Computed values

We ran r²SCAN on Tl2CrVCl6 (C2) and found that its theoretical density is 4.71 g/cc, its energy above the convex hull of competing phases is 2 meV/atom and its E_coh per atom is 3.44 eV/atom.
We ran r2SCAN+rVV10 on RbVO3 (P4mm) and found that its theoretical density is 4.28 g/cc and its E_coh per atom is 5.33 eV/atom.
When HgMoO4 (C2/c) is calculated with r2SCAN+D4, the theoretical density is 7.35 g/cc and the energy above the convex hull of competing phases is -66 meV/atom.
When BaBi2 (P21/m) is calculated with r²SCAN, the theoretical density is 7.99 g/cc, the energy above the convex hull of competing phases is -21 meV/atom, the E_coh per atom is 3.00 eV/atom and the density of states at the Fermi energy is 0.124 per eV per atom.
We ran r2SCAN+rVV10 on KTh2Te6 (Amm2) and found that its theoretical density is 6.57 g/cc, its energy above the convex hull of competing phases is -33 meV/atom, its E_coh per atom is 4.47 eV/atom and its density of states at the Fermi energy is 0.09 per eV per atom.
When CaVS2 (R-3m) is calculated with r²SCAN, the theoretical density is 3.37 g/cc, the energy above the convex hull of competing phases is 70 meV/atom and the E_coh per atom is 4.99 eV/atom.
We ran r²SCAN on NaHfI5 (Pnna) and found that its theoretical density is 4.87 g/cc, its energy above the convex hull of competing phases is 28 meV/atom and its E_coh per atom is 3.11 eV/atom.
We ran r²SCAN on Sr2HfTiO6 (I4/m) and found that its theoretical density is 6.46 g/cc, its energy above the convex hull of competing phases is 13 meV/atom and its E_coh per atom is 6.71 eV/atom.
We ran r2SCAN+rVV10 on Sr3AsN (Pnma) and found that its theoretical density is 4.49 g/cc, its energy above the convex hull of competing phases is -95 meV/atom and its E_coh per atom is 3.88 eV/atom.
Experimentally, Co2ZrSn (Fm-3m) has a density of 8.99 g/cm³ (AlCu2Mn type, X-ray density). We ran r²SCAN on Heusler Co2ZrSn and found that its theoretical density is 8.87 g/cc, its energy above the convex hull of competing phases is -42 meV/atom, its E_coh per atom is 5.00 eV/atom and its density of states at the Fermi energy is 0.19 per eV per atom.
We ran r²SCAN on Lu2Y3In3 (P63/mcm) and found that its theoretical density is 7.06 g/cc, its energy above the convex hull of competing phases is 8 meV/atom, its E_coh per atom is 4.04 eV/atom and its density of states at the Fermi energy is 0.82 per eV per atom.
In experiments on Ba2SnO4 (I4/mmm), the density is 6.4 g/cm³ (nanostructure, experimental, nanocrystalline powder, hydrostatic in toluene). We ran r²SCAN on Ruddlesden-Popper Ba2SnO4 (I4/mmm) and found that its theoretical density is 6.60 g/cc, its energy above the convex hull of competing phases is -30 meV/atom and its E_coh per atom is 5.28 eV/atom.
We ran GGA-PBEsol on Nb2ZrC (P63/mmc) and found that its theoretical density is 7.516 g/cc, its average nearest-neighbour interatomic distance is 2.408 Å, its lattice parameter along the a axis is 3.106 Å, its c lattice constant is 15.29 Å and its average nearest-neighbor distance at the 12-coordinate Zr site is 3.128 Å.
When Na2Cu2Si4O11 (P-1) is calculated with r²SCAN, the theoretical density is 2.92 g/cc, the energy above the convex hull of competing phases is 21 meV/atom and the E_coh per atom is 5.54 eV/atom.
We ran r²SCAN on Y4Fe3PdO12 (P21/c) and found that its theoretical density is 5.99 g/cc, its energy above the convex hull of competing phases is 33 meV/atom and its E_coh per atom is 6.08 eV/atom.
We ran r²SCAN on La2Y4NiAl2 (Immm) and found that its theoretical density is 4.92 g/cc, its energy above the convex hull of competing phases is 75 meV/atom, its E_coh per atom is 4.27 eV/atom and its density of states at the Fermi energy is 0.96 per eV per atom.
When BaCo2O4 (Ama2) is calculated with r2SCAN+U, the theoretical density is 4.85 g/cc.
When MgFe2S4 (R3m) is calculated with r²SCAN, the theoretical density is 3.31 g/cc, the energy above the convex hull of competing phases is 105 meV/atom and the E_coh per atom is 4.02 eV/atom.
We ran r2SCAN+rVV10 on Mn2MoCl7 (C2) and found that its theoretical density is 3.26 g/cc and its E_coh per atom is 3.70 eV/atom.
We ran r²SCAN on Co7H (R-3) and found that its theoretical density is 8.76 g/cc, its E_coh per atom is 4.38 eV/atom and its density of states at the Fermi energy is 0.59 per eV per atom.
We ran r²SCAN on Ca2Ga3Al (P-6m2) and found that its theoretical density is 3.79 g/cc, its energy above the convex hull of competing phases is 33 meV/atom, its E_coh per atom is 3.22 eV/atom and its density of states at the Fermi energy is 0.44 per eV per atom.
When MgSO4 (phase not stated) is measured, the density is 2.96 g/cm³ and the cohesive energy is 2708.1 kJ/mol, or 4.6779 eV per atom (298 K). We ran GGA-PBE on MgSO4 (I-4) and found that its theoretical density is 1.86 g/cc, its energy above the convex hull of competing phases is 9 meV/atom and its E_coh per atom is 4.75 eV/atom.
We ran r2SCAN+rVV10 on NaPrSe2 (R-3m) and found that its theoretical density is 4.89 g/cc and its energy above the convex hull of competing phases is -63 meV/atom.
We ran r²SCAN on Nb3PdH3 (P4/mmm) and found that its theoretical density is 8.64 g/cc, its E_coh per atom is 4.60 eV/atom and its density of states at the Fermi energy is 0.36 per eV per atom.